r2SCAN+rVV10 run on Rb2SnS3 (P-1) finished: main component Vzz of the EFG tensor at Sn = -14.5 ×10²¹ V/m², electric field gradient asymmetry η at the tin nucleus = 0.92
r2SCAN run on LiLa2VO6 (P-1), temperature: 600 K finished: phonon thermal conductivity (κph) = 2.3 W m⁻¹ K⁻¹, phonon thermal conductivity of the isotopically pure crystal = 2.3 W m⁻¹ K⁻¹, lattice thermal conductivity at a grain size of 100 nm = 2.0 W m⁻¹ K⁻¹, lattice thermal diffusivity = 0.83 mm²/s, isochoric heat capacity per unit volume = 2.74 MJ/(m³ K), heat-capacity-weighted mean anharmonic linewidth relative to frequency (%) = 4.7
r2SCAN+rVV10 run on InNb4Te4Se4 (R3m) finished: in-plane (ab) hole effective mass = 8.0 m₀, hole effective mass along c = 4.4 m₀
r2SCAN run on Ag3RuF6 (P21/c) finished: net magnetization = 0.10 μB/atom
PBEsol run on ScNbRuFe (F-43m) finished: DOS near EF (about ±0.2 eV) = 0.260 states/eV per atom, ⟨vF⟩ = 3.245 10⁵ m/s, G_VRH = 87.96 GPa, E_VRH = 230.1 GPa, C11 = 364.1 GPa, C12 = 117.5 GPa
r2SCAN with HSE06 band edges run on ScIn3/β-Ga2O3(001) Schottky junction (remark: this method failed its lab check) finished: electron Schottky barrier = -0.04 eV, hole Schottky barrier = 4.23 eV
PBEsol run on CaInO2Br (C2/m) finished: ΔHf = -2.10 eV/atom
PBEsol run on Mg2CdZnS4 (P3m1) finished: direction-averaged hole mass mh (harmonic mean) = 0.571 m₀, G_VRH = 19.45 GPa, E_VRH = 52.85 GPa, C11 = 89.15 GPa, C12 = 50.35 GPa